| crystal | space group | functional | result |
|---|---|---|---|
| antifluorite dimagnesium germanide | - | DFT-PBEsol | volume of the unit cell 257.1 Å³; number of formula units Z 4 |
| triclinic CrSiTeO$_7$ | #2 | r2SCAN+rVV10 | volume of the unit cell 888.8 Å³; number of formula units Z 8 |
| tetragonal Al$_2$RhCo | #123 | DFT-r2SCAN | volume of the unit cell (Z = 1) 49.28 Å³; volume per atom 12.32 Å³ |
| CaFeB4 | Cmmm | DFT-r2SCAN | volume of the unit cell 226.1 Å³; number of formula units Z 4; volume per atom 9.420 Å³ |